DFT results

Formula	Space group	Theory	Result
A15 PbNb3	Pm-3n, No. 223	LAK	unit cell volume (Z = 2) 162.4 Å³
Zr2TeBr6	C2/m	r2SCAN meta-GGA	unit cell volume (36 atoms) 1255 Å³
PtCaH5	Immm, No. 71	r2SCAN meta-GGA	unit cell volume 133.4 Å³; number of formula units Z 2
KLi4NBr2	R-3m	r2SCAN meta-GGA	unit cell volume (hexagonal axes, 24 atoms) 437.9 Å³
PdK2Br2F2	Pmm2, No. 25	r2SCAN+rVV10	unit cell volume 168.5 Å³; number of atoms in the cell 7
MgLi5SbTe2	Imm2, No. 44	r2SCAN+rVV10	unit cell volume (Z = 2) 420.1 Å³
HfTlCsF6	P-3, No. 147	r2SCAN meta-GGA	unit cell volume (18 atoms) 333.5 Å³; volume per atom 18.53 Å³
Ir7Rh3	C2/m, No. 12	r2SCAN meta-GGA	unit cell volume 281.0 Å³; number of formula units Z 2
CoAg3Ti2Al2	C222	DFT (PBEsol)	unit cell volume 242.9 Å³; number of formula units Z 2
Bi2Sc4PSe	P4/mmm, No. 123	DFT (PBEsol)	unit cell volume 181.4 Å³; number of atoms in the cell 8; volume per atom 22.68 Å³
Ba2GeO4	I4/mmm, No. 139	r2SCAN meta-GGA	unit cell volume (Z = 2) 208.0 Å³
A15 Nb3Ge	-	r2SCAN meta-GGA	unit cell volume (8 atoms) 136.2 Å³
LaN2	Fm-3m, No. 225	DFT (PBEsol)	unit cell volume (12 atoms) 190.4 Å³
Be14C5N3	R-3m, No. 166	r2SCAN meta-GGA	unit cell volume (hexagonal axes) 451.4 Å³; number of atoms in the cell 66
ZrCuKS3	Cmcm, No. 63	r2SCAN meta-GGA	unit cell volume (24 atoms) 518.9 Å³; volume per atom 21.62 Å³
TiNbBa2O6	P4/mmm, No. 123	DFT (PBE)	unit cell volume (10 atoms) 137.7 Å³
GaZnRh4CsAs2	P4/mmm, No. 123	r2SCAN meta-GGA	unit cell volume (Z = 1) 174.4 Å³
Ga4Te3Se	P3m1, No. 156	rVV10	unit cell volume 241.9 Å³; number of formula units Z 1
PdGe	P63/mmc	PET-MAD-S 1.6 (machine-learned potential)	unit cell volume (Z = 2) 80.69 Å³
SnEr2I2	R-3m, No. 166	HSE06+D3	unit cell volume (hexagonal axes, 15 atoms) 488.0 Å³
Mg3SSe2	P3m1	r2SCAN meta-GGA	unit cell volume 300.6 Å³; number of atoms in the cell 12; volume per atom 25.05 Å³
Li2PdI6	P-31m	HSE06+D3	unit cell volume (9 atoms) 302.0 Å³
AgYSr2Te4	P2/m, No. 10	SevenNet-l3i5 (machine-learned potential)	unit cell volume (8 atoms) 266.6 Å³
CuTh2	I4/mcm, No. 140	r2SCAN meta-GGA	unit cell volume 305.6 Å³; number of atoms in the cell 12